Formula, Symmetry, Theory, Remark, "me* (HSE06, heaviest direction) [m_e]"
Al4P4SZn, "P3m1, No. 156", HSE, or more, 50